Computed values

When Ag2GaBSe4 [I-4] is calculated with r2SCAN+D3(BJ), the unit cell volume is 345.4 Å³, the number of atoms in the cell is 16 and the volume per atom is 21.59 Å³. When Cs3AgO [P63/mmc] is calculated with r2SCAN+D4, the unit cell volume is 397.6 Å³ and the number of formula units Z is 2. We ran DFT-r2SCAN on Li2AgPb [F-43m] and found that its unit cell volume (Z = 4) is 299.4 Å³. When Zn2AlO2N [Cmc2_1] is calculated with DFT-r2SCAN, the unit cell volume (24 atoms) is 270.5 Å³. We ran DFT-PBEsol on NbCo2 [Fd-3m] and found that its unit cell volume is 293.5 Å³, its number of atoms in the cell is 24 and its volume per atom is 12.23 Å³. We ran DFT-r2SCAN on Zn2AlF7 [I4/mmm] and found that its unit cell volume is 838.4 Å³, its number of atoms in the cell is 40 and its volume per atom is 20.96 Å³. We ran MACE-MPA-0+D3(BJ) (machine-learned potential) on Lu2O3 [Pnma] and found that its unit cell volume (20 atoms) is 234.8 Å³ and its volume per atom is 11.74 Å³. We ran PET-MAD-S 1.6 (machine-learned potential) on LaYBiTe [R3m] and found that its unit cell volume (hexagonal axes) is 395.3 Å³, its number of atoms in the cell is 12 and its volume per atom is 32.94 Å³.